YNi2Al2 [No. 139] / r2SCAN meta-GGA / resistivity–mean free path product along the worst axis: 13.3 ×10⁻¹⁶ Ω m² / spin polarization P of the electric current: 14 %
Rb5AgC2O6F2 [Pm] / HISS+SOC / electron effective mass: 0.75 m0